DFT results

C14H26CoO6 (P-1)
functional: r2SCAN+rVV10
Co 3d orbital occupancy per atom: 7.2
DOS-weighted average of E − E_VBM over occupied Co 3d states: -1.92 eV
H 1s orbital occupancy per atom: 0.6
DOS-weighted average of E − E_VBM over occupied H 1s states: -6.33 eV
C 2p orbital occupancy per atom: 2.8
DOS-weighted average of E − E_VBM over occupied C 2p states: -6.25 eV

ErCoC2 (Amm2)
functional: r2SCAN
Er 5d orbital occupancy per atom: 2.0
centroid of the occupied Er 5d PDOS (EF = 0): -4.04 eV
Co 3d orbital occupancy per atom: 7.8
centroid of the occupied Co 3d PDOS (EF = 0): -1.89 eV
C 2p orbital occupancy per atom: 3.3
centroid of the occupied C 2p PDOS (EF = 0): -5.24 eV

Sr3Zn9Al2 (Immm)
functional: r2SCAN
Zn 3d orbital occupancy per atom: 10
centroid of the occupied Zn 3d PDOS (EF = 0): -7.50 eV
Al 3p orbital occupancy per atom: 3.4
centroid of the occupied Al 3p PDOS (EF = 0): -2.90 eV

La3Co2Zn3 (Cmcm)
functional: r2SCAN
Zn 3d orbital occupancy per atom: 9.9
centroid of the occupied Zn 3d PDOS (EF = 0): -7.27 eV

CeCoPa2O8 (P2/m)
functional: r2SCAN+U
Pa 6d orbital occupancy per atom: 1.5
DOS-weighted average of E − E_VBM over occupied Pa 6d states: -3.72 eV
Pa 5f orbital occupancy per atom: 1.5
DOS-weighted average of E − E_VBM over occupied Pa 5f states: -2.11 eV
O 2p orbital occupancy per atom: 4.7
DOS-weighted average of E − E_VBM over occupied O 2p states: -2.50 eV

Pd2GaSb (P2_1/c)
functional: r2SCAN
Sb 5s orbital occupancy per atom: 1.6
centroid of the occupied Sb 5s PDOS (EF = 0): -9.75 eV
Sb 5p orbital occupancy per atom: 3.2
centroid of the occupied Sb 5p PDOS (EF = 0): -3.97 eV

Ce3CmZr4O14 (R-3m)
functional: r2SCAN+U
number of electrons in occupied 5f states per curium atom: 7.1
occupied Cm 5f band center relative to the VBM: -3.01 eV
Zr 4d orbital occupancy per atom: 1.7
DOS-weighted average of E − E_VBM over occupied Zr 4d states: -5.38 eV
O 2p orbital occupancy per atom: 4.9
DOS-weighted average of E − E_VBM over occupied O 2p states: -4.37 eV

ScNbNi14 (P4/mmm)
functional: r2SCAN
Sc 3d orbital occupancy per atom: 2.1
centroid of the occupied Sc 3d PDOS (EF = 0): -2.82 eV
Nb 4d orbital occupancy per atom: 4.4
centroid of the occupied Nb 4d PDOS (EF = 0): -3.41 eV
Ni 3d orbital occupancy per atom: 8.8
centroid of the occupied Ni 3d PDOS (EF = 0): -2.20 eV

BiTiNbO6 (P1)
functional: r2SCAN
Nb 4d orbital occupancy per atom: 2.5
DOS-weighted average of E − E_VBM over occupied Nb 4d states: -4.19 eV
O 2p orbital occupancy per atom: 4.9
DOS-weighted average of E − E_VBM over occupied O 2p states: -2.78 eV

MgIr2Si (P4/mmm)
functional: r2SCAN
Ir 5d orbital occupancy per atom: 8.3
centroid of the occupied Ir 5d PDOS (EF = 0): -3.35 eV
Si 3p orbital occupancy per atom: 2.8
centroid of the occupied Si 3p PDOS (EF = 0): -5.77 eV

LaCrAsO (P4/nmm)
functional: r2SCAN
As 4s orbital occupancy per atom: 1.6
centroid of the occupied As 4s PDOS (EF = 0): -10.93 eV
As 4p orbital occupancy per atom: 3.9
centroid of the occupied As 4p PDOS (EF = 0): -2.88 eV
O 2p orbital occupancy per atom: 4.7
centroid of the occupied O 2p PDOS (EF = 0): -3.76 eV

barium hexahydroxocuprate(II) (P2_1/c)
functional: r2SCAN+U
H 1s orbital occupancy per atom: 0.3
DOS-weighted average of E − E_VBM over occupied H 1s states: -5.52 eV

CuMnAsS4 (Imma)
functional: r2SCAN
As 4p orbital occupancy per atom: 2.6
S 3p orbital occupancy per atom: 4.6
centroid of the occupied S 3p PDOS (EF = 0): -3.83 eV

SrC4O4·3H2O (P-1)
functional: r2SCAN+rVV10
H 1s orbital occupancy per atom: 0.4
DOS-weighted average of E − E_VBM over occupied H 1s states: -7.93 eV
C 2p orbital occupancy per atom: 2.2
DOS-weighted average of E − E_VBM over occupied C 2p states: -6.14 eV
O 2p orbital occupancy per atom: 4.9
DOS-weighted average of E − E_VBM over occupied O 2p states: -4.55 eV

Ta3GaC (Cmcm)
functional: r2SCAN
Ta 5d orbital occupancy per atom: 3.9
centroid of the occupied Ta 5d PDOS (EF = 0): -2.99 eV
Ga 4s orbital occupancy per atom: 1.1
centroid of the occupied Ga 4s PDOS (EF = 0): -7.64 eV
Ga 4p orbital occupancy per atom: 2.5
centroid of the occupied Ga 4p PDOS (EF = 0): -3.35 eV

AgGa(SeO3)2 (Pnma)
functional: r2SCAN
Se 4p orbital occupancy per atom: 2.1
DOS-weighted average of E − E_VBM over occupied Se 4p states: -5.30 eV
O 2p orbital occupancy per atom: 4.9
DOS-weighted average of E − E_VBM over occupied O 2p states: -3.23 eV